Computed values

Holes in InAlO3 [Pnma] was studied in HSE06 with spin–orbit coupling, where its S at carrier concentration 1e+18 cm⁻³ and T = 600 K equals 818 μV/K, its S at carrier concentration 1e+19 cm⁻³ and T = 600 K equals 620 μV/K, its S at carrier concentration 1e+20 cm⁻³ and T = 600 K equals 422 μV/K and its S at carrier concentration 1e+21 cm⁻³ and T = 600 K equals 232 μV/K.
Electrons in Hf2Pt2GaSb [I-42d, No. 122] was studied in HSE06 with spin–orbit coupling, where its S at carrier concentration 1e+18 cm⁻³ and T = 600 K equals -643 μV/K, its S at carrier concentration 1e+19 cm⁻³ and T = 600 K equals -446 μV/K, its S at carrier concentration 1e+20 cm⁻³ and T = 600 K equals -257 μV/K and its S at carrier concentration 1e+21 cm⁻³ and T = 600 K equals -97 μV/K.
Holes in CZTS [P-42c, No. 112] was studied in r2SCAN with spin–orbit coupling (remark: The undoped crystal's own electrons and holes change the coefficient by 10 μV/K or more up to 10¹⁸ per cm³ at 600 K and up to 10¹⁹ at 900 K, and the second set's often at heavier doping and lower temperature too. Those values, of which some even have their sign reversed, hang on the gap, and on giving electrons and holes the same relaxation time. r2SCAN usually makes a gap too narrow. HSE06 gives these bands a gap of 1.28 eV), where its S at carrier concentration 1e+18 cm⁻³ and T = 600 K equals 282 μV/K, its S at carrier concentration 1e+19 cm⁻³ and T = 600 K equals 481 μV/K, its S at carrier concentration 1e+20 cm⁻³ and T = 600 K equals 296 μV/K and its S at carrier concentration 1e+21 cm⁻³ and T = 600 K equals 125 μV/K.
Electrons in Ba2AlH7 [C2/c] was studied in r2SCAN with spin–orbit coupling, where its S at carrier concentration 1e+18 cm⁻³ and T = 600 K equals -687 μV/K, its S at carrier concentration 1e+19 cm⁻³ and T = 600 K equals -489 μV/K, its S at carrier concentration 1e+20 cm⁻³ and T = 600 K equals -293 μV/K and its S at carrier concentration 1e+21 cm⁻³ and T = 600 K equals -109 μV/K.
Electrons in sodium chlorate [P213, No. 198] was studied in r2SCAN with spin–orbit coupling (remark: The electrons are so heavy that they may hop rather than move in bands, which the calculation assumes), where its S at carrier concentration 1e+18 cm⁻³ and T = 600 K equals -860 μV/K, its S at carrier concentration 1e+19 cm⁻³ and T = 600 K equals -662 μV/K, its S at carrier concentration 1e+20 cm⁻³ and T = 600 K equals -463 μV/K and its S at carrier concentration 1e+21 cm⁻³ and T = 600 K equals -264 μV/K.
Within HSE06 with spin–orbit coupling, electrons in fibrous red phosphorus (P) is found to have a S at carrier concentration 1e+18 cm⁻³ and T = 600 K of -689 μV/K, a S at carrier concentration 1e+19 cm⁻³ and T = 600 K of -491 μV/K, a S at carrier concentration 1e+20 cm⁻³ and T = 600 K of -294 μV/K and a S at carrier concentration 1e+21 cm⁻³ and T = 600 K of -104 μV/K.
Holes in wurtzite gallium arsenide [P63mc, No. 186] was studied in r2SCAN with spin–orbit coupling (remark: The undoped crystal's own electrons and holes change the coefficient by 10 μV/K or more up to 10¹⁸ per cm³ at 900 K, and the second set's often at heavier doping and lower temperature too. Those values hang on the gap, and on giving electrons and holes the same relaxation time. r2SCAN usually makes a gap too narrow. HSE06 gives these bands a gap of 1.23 eV), where its S at carrier concentration 1e+18 cm⁻³ and T = 600 K equals 513 μV/K, its S at carrier concentration 1e+19 cm⁻³ and T = 600 K equals 322 μV/K, its S at carrier concentration 1e+20 cm⁻³ and T = 600 K equals 162 μV/K and its S at carrier concentration 1e+21 cm⁻³ and T = 600 K equals 64 μV/K.
Holes in C6H4CuN5 [P-1, No. 2] was studied in HSE06 with spin–orbit coupling (remark: The holes are so heavy that they may hop rather than move in bands, which the calculation assumes), where its S at carrier concentration 1e+18 cm⁻³ and T = 600 K equals 779 μV/K, its S at carrier concentration 1e+19 cm⁻³ and T = 600 K equals 581 μV/K, its S at carrier concentration 1e+20 cm⁻³ and T = 600 K equals 383 μV/K and its S at carrier concentration 1e+21 cm⁻³ and T = 600 K equals 186 μV/K.
Within HSE06 with spin–orbit coupling, electrons in BaCa2O3 [P-3m1, No. 164] is found to have a S at carrier concentration 1e+18 cm⁻³ and T = 600 K of -633 μV/K, a S at carrier concentration 1e+19 cm⁻³ and T = 600 K of -435 μV/K, a S at carrier concentration 1e+20 cm⁻³ and T = 600 K of -243 μV/K and a S at carrier concentration 1e+21 cm⁻³ and T = 600 K of -86 μV/K.
Holes in KNO3 [R3m] was studied in r2SCAN with spin–orbit coupling, where its S at carrier concentration 1e+18 cm⁻³ and T = 600 K equals 781 μV/K, its S at carrier concentration 1e+19 cm⁻³ and T = 600 K equals 583 μV/K, its S at carrier concentration 1e+20 cm⁻³ and T = 600 K equals 385 μV/K and its S at carrier concentration 1e+21 cm⁻³ and T = 600 K equals 195 μV/K.
Holes in CuAlOSe [P4/nmm] was studied in r2SCAN with spin–orbit coupling (remark: The undoped crystal's own electrons and holes change the coefficient by 10 μV/K or more up to 10²¹ per cm³ at 300 K, up to 10²¹ at 600 K and up to 10²¹ at 900 K, and the second set's often at heavier doping and lower temperature too. Those values hang on the overlap, and on giving electrons and holes the same relaxation time. r2SCAN can close a real gap. HSE06 gives these bands no gap), where its S at carrier concentration 1e+18 cm⁻³ and T = 600 K equals 49 μV/K, its S at carrier concentration 1e+19 cm⁻³ and T = 600 K equals 50 μV/K, its S at carrier concentration 1e+20 cm⁻³ and T = 600 K equals 51 μV/K and its S at carrier concentration 1e+21 cm⁻³ and T = 600 K equals 55 μV/K.
Holes in Sr2AgSbO6 [P21/c, No. 14] was studied in r2SCAN with spin–orbit coupling (remark: The undoped crystal's own electrons and holes change the coefficient by 10 μV/K or more up to 10¹⁸ per cm³ at 900 K, and the second set's often at heavier doping and lower temperature too. Those values hang on the gap, and on giving electrons and holes the same relaxation time. r2SCAN usually makes a gap too narrow), where its S at carrier concentration 1e+18 cm⁻³ and T = 600 K equals 795 μV/K, its S at carrier concentration 1e+19 cm⁻³ and T = 600 K equals 596 μV/K, its S at carrier concentration 1e+20 cm⁻³ and T = 600 K equals 400 μV/K and its S at carrier concentration 1e+21 cm⁻³ and T = 600 K equals 211 μV/K.
Within r2SCAN with spin–orbit coupling, electrons in La2MgGeO6 [R-3] is found to have a S at carrier concentration 1e+18 cm⁻³ and T = 600 K of -728 μV/K, a S at carrier concentration 1e+19 cm⁻³ and T = 600 K of -529 μV/K, a S at carrier concentration 1e+20 cm⁻³ and T = 600 K of -333 μV/K and a S at carrier concentration 1e+21 cm⁻³ and T = 600 K of -150 μV/K.
Electrons in anti-bixbyite beryllium nitride was studied in r2SCAN with spin–orbit coupling, where its S at carrier concentration 1e+18 cm⁻³ and T = 600 K equals -524 μV/K, its S at carrier concentration 1e+19 cm⁻³ and T = 600 K equals -328 μV/K, its S at carrier concentration 1e+20 cm⁻³ and T = 600 K equals -151 μV/K and its S at carrier concentration 1e+21 cm⁻³ and T = 600 K equals -48 μV/K.
Within HSE06 with spin–orbit coupling, holes in Tl3VSe4 [I-43m, No. 217] is found to have a S at carrier concentration 1e+18 cm⁻³ and T = 600 K of 780 μV/K, a S at carrier concentration 1e+19 cm⁻³ and T = 600 K of 582 μV/K, a S at carrier concentration 1e+20 cm⁻³ and T = 600 K of 384 μV/K and a S at carrier concentration 1e+21 cm⁻³ and T = 600 K of 186 μV/K.
Holes in BiTeO4 [Cc, No. 9] was studied in r2SCAN with spin–orbit coupling, where its S at carrier concentration 1e+18 cm⁻³ and T = 600 K equals 750 μV/K, its S at carrier concentration 1e+19 cm⁻³ and T = 600 K equals 552 μV/K, its S at carrier concentration 1e+20 cm⁻³ and T = 600 K equals 354 μV/K and its S at carrier concentration 1e+21 cm⁻³ and T = 600 K equals 159 μV/K.
Holes in zinc azide [P21/c, No. 14] was studied in r2SCAN with spin–orbit coupling, where its S at carrier concentration 1e+18 cm⁻³ and T = 600 K equals 753 μV/K, its S at carrier concentration 1e+19 cm⁻³ and T = 600 K equals 554 μV/K, its S at carrier concentration 1e+20 cm⁻³ and T = 600 K equals 356 μV/K and its S at carrier concentration 1e+21 cm⁻³ and T = 600 K equals 161 μV/K.
Holes in LiMg2Ga [Fm-3m, No. 225] was studied in r2SCAN with spin–orbit coupling (remark: The undoped crystal's own electrons and holes change the coefficient by 10 μV/K or more up to 10²¹ per cm³ at 300 K, up to 10²¹ at 600 K and up to 10²¹ at 900 K, and the second set's often at heavier doping and lower temperature too. Those values, of which some even have their sign reversed, hang on the overlap, and on giving electrons and holes the same relaxation time. r2SCAN can close a real gap. HSE06 gives these bands no gap), where its S at carrier concentration 1e+18 cm⁻³ and T = 600 K equals -2 μV/K, its S at carrier concentration 1e+19 cm⁻³ and T = 600 K equals -2 μV/K, its S at carrier concentration 1e+20 cm⁻³ and T = 600 K equals -1 μV/K and its S at carrier concentration 1e+21 cm⁻³ and T = 600 K equals 5 μV/K.
Electrons in Al2SeO6 [Pnnm] was studied in r2SCAN with spin–orbit coupling, where its S at carrier concentration 1e+18 cm⁻³ and T = 600 K equals -585 μV/K, its S at carrier concentration 1e+19 cm⁻³ and T = 600 K equals -390 μV/K, its S at carrier concentration 1e+20 cm⁻³ and T = 600 K equals -217 μV/K and its S at carrier concentration 1e+21 cm⁻³ and T = 600 K equals -126 μV/K.
Within HSE06 with spin–orbit coupling, holes in Hg2BeTe3 [Cmc21, No. 36] is found to have a S at carrier concentration 1e+18 cm⁻³ and T = 600 K of 488 μV/K, a S at carrier concentration 1e+19 cm⁻³ and T = 600 K of 299 μV/K, a S at carrier concentration 1e+20 cm⁻³ and T = 600 K of 149 μV/K and a S at carrier concentration 1e+21 cm⁻³ and T = 600 K of 43 μV/K.
Within r2SCAN with spin–orbit coupling, holes in ThGeSe [I4/mmm, No. 139] (remark: The undoped crystal's own electrons and holes change the coefficient by 10 μV/K or more up to 10²¹ per cm³ at 300 K, up to 10²¹ at 600 K and up to 10²¹ at 900 K, and the second set's often at heavier doping and lower temperature too. Those values hang on the overlap, and on giving electrons and holes the same relaxation time. r2SCAN can close a real gap) is found to have a S at carrier concentration 1e+18 cm⁻³ and T = 600 K of 56 μV/K, a S at carrier concentration 1e+19 cm⁻³ and T = 600 K of 56 μV/K and a S at carrier concentration 1e+20 cm⁻³ and T = 600 K of 56 μV/K.
Electrons in InAs3O9 [Cc, No. 9] was studied in HSE06 with spin–orbit coupling, where its S at carrier concentration 1e+18 cm⁻³ and T = 600 K equals -485 μV/K, its S at carrier concentration 1e+19 cm⁻³ and T = 600 K equals -290 μV/K and its S at carrier concentration 1e+20 cm⁻³ and T = 600 K equals -118 μV/K.
Holes in ZrSnO3 [R-3] was studied in HSE06 with spin–orbit coupling, where its S at carrier concentration 1e+18 cm⁻³ and T = 600 K equals 509 μV/K, its S at carrier concentration 1e+19 cm⁻³ and T = 600 K equals 313 μV/K and its S at carrier concentration 1e+20 cm⁻³ and T = 600 K equals 136 μV/K.
Holes in wurtzite magnesium selenide was studied in HSE06 with spin–orbit coupling, where its S at carrier concentration 1e+18 cm⁻³ and T = 600 K equals 668 μV/K, its S at carrier concentration 1e+19 cm⁻³ and T = 600 K equals 470 μV/K, its S at carrier concentration 1e+20 cm⁻³ and T = 600 K equals 278 μV/K and its S at carrier concentration 1e+21 cm⁻³ and T = 600 K equals 118 μV/K.
Electrons in monoclinic sodium antimony disulfide was studied in HSE06 with spin–orbit coupling, where its S at carrier concentration 1e+18 cm⁻³ and T = 600 K equals -658 μV/K, its S at carrier concentration 1e+19 cm⁻³ and T = 600 K equals -460 μV/K, its S at carrier concentration 1e+20 cm⁻³ and T = 600 K equals -267 μV/K and its S at carrier concentration 1e+21 cm⁻³ and T = 600 K equals -97 μV/K.
Holes in tin(II) oxide carbodiimide [Pccn, No. 56] was studied in r2SCAN with spin–orbit coupling, where its S at carrier concentration 1e+18 cm⁻³ and T = 600 K equals 532 μV/K, its S at carrier concentration 1e+19 cm⁻³ and T = 600 K equals 336 μV/K, its S at carrier concentration 1e+20 cm⁻³ and T = 600 K equals 156 μV/K and its S at carrier concentration 1e+21 cm⁻³ and T = 600 K equals 47 μV/K.
Holes in K2PdSe2 [Immm, No. 71] was studied in HSE06 with spin–orbit coupling, where its S at carrier concentration 1e+18 cm⁻³ and T = 600 K equals 671 μV/K, its S at carrier concentration 1e+19 cm⁻³ and T = 600 K equals 473 μV/K, its S at carrier concentration 1e+20 cm⁻³ and T = 600 K equals 277 μV/K and its S at carrier concentration 1e+21 cm⁻³ and T = 600 K equals 104 μV/K.
Within r2SCAN with spin–orbit coupling, holes in Ga4SiO8 [C2/m, No. 12] (remark: The holes are so heavy that they may hop rather than move in bands, which the calculation assumes) is found to have a S at carrier concentration 1e+18 cm⁻³ and T = 600 K of 773 μV/K, a S at carrier concentration 1e+19 cm⁻³ and T = 600 K of 575 μV/K, a S at carrier concentration 1e+20 cm⁻³ and T = 600 K of 376 μV/K and a S at carrier concentration 1e+21 cm⁻³ and T = 600 K of 178 μV/K.
Within HSE06 with spin–orbit coupling, electrons in SbB2O4F [P32, No. 145] is found to have a S at carrier concentration 1e+18 cm⁻³ and T = 600 K of -741 μV/K, a S at carrier concentration 1e+19 cm⁻³ and T = 600 K of -543 μV/K, a S at carrier concentration 1e+20 cm⁻³ and T = 600 K of -345 μV/K and a S at carrier concentration 1e+21 cm⁻³ and T = 600 K of -151 μV/K.
Holes in SrPdPt2O6 [Cmmm, No. 65] was studied in r2SCAN with spin–orbit coupling (remark: The undoped crystal's own electrons and holes change the coefficient by 10 μV/K or more up to 10¹⁸ per cm³ at 300 K, up to 10²⁰ at 600 K and up to 10²⁰ at 900 K, and the second set's often at heavier doping and lower temperature too. Those values hang on the gap, and on giving electrons and holes the same relaxation time. r2SCAN usually makes a gap too narrow. HSE06 gives these bands a gap of 1.67 eV), where its S at carrier concentration 1e+18 cm⁻³ and T = 600 K equals 60 μV/K, its S at carrier concentration 1e+19 cm⁻³ and T = 600 K equals 229 μV/K, its S at carrier concentration 1e+20 cm⁻³ and T = 600 K equals 368 μV/K and its S at carrier concentration 1e+21 cm⁻³ and T = 600 K equals 184 μV/K.
Holes in Zn2(BO3)(OH) [P21] was studied in r2SCAN with spin–orbit coupling, where its S at carrier concentration 1e+18 cm⁻³ and T = 600 K equals 793 μV/K, its S at carrier concentration 1e+19 cm⁻³ and T = 600 K equals 595 μV/K, its S at carrier concentration 1e+20 cm⁻³ and T = 600 K equals 397 μV/K and its S at carrier concentration 1e+21 cm⁻³ and T = 600 K equals 198 μV/K.
Electrons in WMoO6 [R3m, No. 160] was studied in HSE06 with spin–orbit coupling, where its S at carrier concentration 1e+18 cm⁻³ and T = 600 K equals -693 μV/K, its S at carrier concentration 1e+19 cm⁻³ and T = 600 K equals -495 μV/K, its S at carrier concentration 1e+20 cm⁻³ and T = 600 K equals -300 μV/K and its S at carrier concentration 1e+21 cm⁻³ and T = 600 K equals -140 μV/K.